Calculated properties

cubic perovskite SrZrO₃
functional: r2SCAN
unit cell volume: 71.35 Å³
number of formula units Z: 1
volume per atom: 14.27 Å³

wurtzite ZnO
functional: PET-MAD-S 1.6 (machine-learned potential)
volume of the unit cell (Z = 2): 47.21 Å³
volume per atom: 11.80 Å³